Simulation summary

We ran r²SCAN with HSE06 band edges on N<sub>Si</sub> in tetragonal ordered CaMgGe<sub>0.5</sub>Si<sub>0.5</sub> (P4mm, tetragonal) and found that its transition level above valence band (+1/0) is 0.36 eV and its transition level below conduction band (+1/0) is 0.13 eV.
When orthorhombic Ca<sub>2</sub>MgO<sub>3</sub> (001) (Immm, orthorhombic) (14.6-Å-thick slab) is calculated with HSE06, the surface electron affinity is 1.0 eV.
When Te<sub>Cd</sub> in rhombohedral ordered Cd<sub>0.8</sub>Zn<sub>0.2</sub>Te (R3m, rhombohedral) (at (0, 0, 0.2), Wyckoff 3a) is calculated with HSE06 (remark: further charges may be stable), the transition level above valence band (+2/+1) is 0.20 eV, the transition level below conduction band (+2/+1) is 1.37 eV, the transition level above valence band (+1/0) is 0.41 eV, the transition level below conduction band (+1/0) is 1.16 eV, the transition level above valence band (0/-2) is 1.28 eV and the transition level below conduction band (0/-2) is 0.29 eV.
We ran r²SCAN+SOC on conduction-band electrons in cubic PbS (Pm-3m, cubic) (remark: The undoped crystal's own electrons and holes change the coefficient by 10 μV/K or more up to 10²¹ per cm³ at 300 K, up to 10²¹ at 600 K and up to 10²¹ at 900 K, and the second set's often at heavier doping and lower temperature too. Those values, of which some even have their sign reversed, hang on the overlap, and on giving electrons and holes the same relaxation time. r2SCAN can close a real gap. HSE06 gives these bands no gap) and found that its Seebeck coefficient at 900 K (doping 1e+18 per cm³) is 81 μV/K, its Seebeck coefficient at 900 K (doping 1e+19 per cm³) is 81 μV/K, its Seebeck coefficient at 900 K (doping 1e+20 per cm³) is 79 μV/K and its Seebeck coefficient at 900 K (doping 1e+21 per cm³) is 31 μV/K.
When orthorhombic Ba<sub>2</sub>LaInSe<sub>5</sub> (Cmc2<sub>1</sub>, orthorhombic) is calculated with r²SCAN+rVV10, the electron density of states mass is 0.28 m_e, the effective density of conduction states at 300 K is 3.7e+18 per cm³, the distance to the next conduction band is 0.67 eV, the hole mass is 1.1 m_e, the hole density of states mass is 1.5 m_e and the effective density of valence states at 300 K is 4.8e+19 per cm³.
We ran HSE06+SOC on conduction-band electrons in orthorhombic PdF<sub>4</sub> (Fdd2, orthorhombic) (remark: The electrons are so heavy that they may hop rather than move in bands, which the calculation assumes) and found that its Seebeck coefficient at 300 K (doping 1e+18 per cm³) is -809 μV/K, its Seebeck coefficient at 300 K (doping 1e+19 per cm³) is -611 μV/K, its Seebeck coefficient at 300 K (doping 1e+20 per cm³) is -412 μV/K and its Seebeck coefficient at 300 K (doping 1e+21 per cm³) is -213 μV/K.
We ran r2SCAN on Ta3Rh5 (Cmmm) and found that its mean Bader charge (Ta) is 1.40 e and its mean Bader charge (Rh) is -0.84 e.
When rhombohedral ZnIn<sub>4</sub>N<sub>4</sub>S (R3m, rhombohedral) ((0001)-plane biaxial strain: +1%) is calculated with PBEsol, the volume is 16 Å³/atom.
We ran r²SCAN+U on triclinic FeCrF<sub>5</sub> (P-1, triclinic) and found that its effective density of valence states at 300 K is 1.7e+21 per cm³, its distance to the next valence band of its spin is 0.02 eV and its distance to the valence top of the other spin is 1.17 eV.
When orthorhombic Ru<sub>2</sub>AuAl<sub>3</sub> (Cmmm, orthorhombic) is calculated with r2SCAN, the wavelength (dip in reflectance) is 400 nm and the reflectance (dip in reflectance) is 39 %.
We ran r²SCAN+SOC on orthorhombic ScTaCo<sub>2</sub>Sb<sub>2</sub> (Pmn2<sub>1</sub>, orthorhombic) (remark: The undoped crystal's own electrons and holes change the coefficient by 10 μV/K or more up to 10¹⁹ per cm³ at 900 K, and the second set's often at heavier doping and lower temperature too. Those values hang on the gap, and on giving electrons and holes the same relaxation time. HSE06 gives these bands a gap of 1.21 eV) and found that its undoped Seebeck coefficient with scattering by density of states (600 K) is 280 μV/K and its undoped Seebeck coefficient with scattering by density of states (900 K) is 67 μV/K.
We ran r2SCAN on Ta4Nb3Sn (P4/mmm) and found that its mean Bader basin volume (Ta) is 18.5 Å³, its mean Bader basin volume (Nb) is 17.1 Å³ and its mean Bader basin volume (Sn) is 22.3 Å³.
When orthorhombic CrFeSi (Cmmm, orthorhombic) is calculated with r2SCAN, the electrons per atom (filled shells, Cr 3d) is 5.2, the band centre from the Fermi level (filled shells, Cr 3d) is -2.51 eV, the electrons per atom (filled shells, Fe 3d) is 7.1, the band centre from the Fermi level (filled shells, Fe 3d) is -1.93 eV, the electrons per atom (filled shells, Si 3p) is 2.9 and the band centre from the Fermi level (filled shells, Si 3p) is -4.90 eV.
When trigonal Y<sub>6</sub>Al<sub>2</sub>SiS<sub>14</sub> (P3, trigonal) is calculated with r2SCAN, the hydrostatic bulk modulus is 65.8 GPa.
When Sc3Co2Ge3 (Cmcm) is calculated with r2SCAN, the electrons per atom (filled shells, Sc 3d) is 1.9, the band centre from the Fermi level (filled shells, Sc 3d) is -2.04 eV, the electrons per atom (filled shells, Co 3d) is 7.9, the band centre from the Fermi level (filled shells, Co 3d) is -1.99 eV, the electrons per atom (filled shells, Ge 4s) is 1.4 and the band centre from the Fermi level (filled shells, Ge 4s) is -9.17 eV.
When hexagonal YCo<sub>2</sub>Al<sub>3</sub> (P6/mmm, hexagonal) is calculated with r2SCAN, the formation energy is -0.5 eV/atom.
We ran r2SCAN on SmPd2As2 (I4/mmm) and found that its nearest neighbours (As–As) is 2.47 Å, its nearest neighbours (Pd–As) is 2.53 Å and its nearest neighbours (Sm–As) is 3.24 Å.
When cubic Cs<sub>2</sub>LiIrCl<sub>6</sub> (Fm-3m, cubic) is calculated with PBEsol, the transverse speed of sound in a polycrystal is 1.602 km/s and the elastic Debye temperature is 182.6 K.
We ran r2SCAN on orthorhombic NiZnSi (Pnma, orthorhombic) and found that its absorption of a small sphere in water (400 to 700 nm) is 13 μm²/μm³ and its absorption of a small sphere in water (700 to 1350 nm) is 4.9 μm²/μm³.
We ran r2SCAN on orthorhombic Mg<sub>2</sub>AsN<sub>3</sub> (Cmc2<sub>1</sub>, orthorhombic) and found that its percent change of axes for 1 percent of volume (a) is 0.25, its percent change of axes for 1 percent of volume (b) is 0.28 and its percent change of axes for 1 percent of volume (c) is 0.47.
When rock-salt ZrC (Fm-3m) is calculated with HSE06+SOC, the undoped carriers of each sign (300 K) is 1.1e+21 per cm³, the undoped carriers of each sign (600 K) is 1.1e+21 per cm³ and the undoped carriers of each sign (900 K) is 1.1e+21 per cm³.
When monoclinic NaPb<sub>2</sub>CrCl<sub>8</sub> (P2/m, monoclinic) is calculated with r²SCAN+U+rVV10, the magnetic moment is 0.0 μB/atom.
We ran r²SCAN+rVV10 on triclinic (N<sub>2</sub>H<sub>5</sub>)<sub>2</sub>(C<sub>2</sub>N<sub>8</sub>) (P-1, triclinic) and found that its nearest neighbours (H–N) is 1.03 Å, its nearest neighbours (N–N) is 1.31 Å and its nearest neighbours (C–N) is 1.34 Å.
We ran r2SCAN on tetragonal PdIn<sub>4</sub> (P4/mmm, tetragonal) and found that its states at the Fermi level is 0.41 per eV per atom.
We ran r²SCAN+rVV10 on orthorhombic TeOF<sub>2</sub> (Pnna, orthorhombic) and found that its field gradient Vzz (F) is 11.5 ×10²¹ V/m² and its field gradient's asymmetry (F) is 0.26.
We ran r²SCAN+rVV10 on monolayer GaSe on CuZn(110) and found that its unrelaxed work of separation is 0.339 J/m², its spacing is 3.169 Å, its work function of the contact is 4.833 eV and its change of vacuum level on adding the sheet is -0.533 eV.
When orthorhombic BaNiF<sub>4</sub> (Cmc2<sub>1</sub>, orthorhombic) is calculated with r²SCAN+U, the rms displacement along one axis at 0 K (Ba) is 0.041 Å, the rms displacement along one axis at 0 K (Ni) is 0.041 Å and the rms displacement along one axis at 0 K (F) is 0.066 Å.
We ran r2SCAN on ruthenium-99 Mössbauer spectra of tetragonal Sc<sub>3</sub>Ru<sub>2</sub>Ga (P4/mmm, tetragonal) and found that its isomer shift against Ru metal (Ru) is -0.10 mm/s, its quadrupole coupling (Ru) is 0.15 mm/s, its field gradient Vzz (Ru) is 1.89 ×10²¹ V/m² and its field gradient's asymmetry (Ru) is 0.00.
We ran HSE06 on a Be<sub>Si</sub>-As<sub>Si</sub> pair in 4H-SiC (P6<sub>3</sub>mc, hexagonal) (remark: at or just beyond a band edge in HSE06) and found that its transition level above valence band (+1/0) is -0.08 eV and its transition level below conduction band (+1/0) is 3.22 eV.
When monoclinic ordered Cd<sub>0.6</sub>Hg<sub>0.4</sub>Se<sub>0.6</sub>Te<sub>0.2</sub>S<sub>0.2</sub> (Cm, monoclinic) is calculated with BEEF-vdW, the theoretical band gap is 0.0 eV.
When rhombohedral Na<sub>6</sub>InF<sub>12</sub> (R-3, rhombohedral) is calculated with r2SCAN, the energy above hull is 31 meV/atom, the cohesive energy is 3.48 eV/atom and the density is 3.03 g/cm³.
We ran r²SCAN+SOC on positive charge carriers (holes) in rhombohedral Cu<sub>3</sub>ScS<sub>3</sub> (R-3, rhombohedral) (remark: The undoped crystal's own electrons and holes change the coefficient by 10 μV/K or more up to 10¹⁸ per cm³ at 900 K, and the second set's often at heavier doping and lower temperature too. Those values hang on the gap, and on giving electrons and holes the same relaxation time. r2SCAN usually makes a gap too narrow. HSE06 gives these bands a gap of 1.95 eV) and found that its Seebeck coefficient at 900 K (doping 1e+18 per cm³) is 676 μV/K, its Seebeck coefficient at 900 K (doping 1e+19 per cm³) is 533 μV/K, its Seebeck coefficient at 900 K (doping 1e+20 per cm³) is 338 μV/K and its Seebeck coefficient at 900 K (doping 1e+21 per cm³) is 158 μV/K.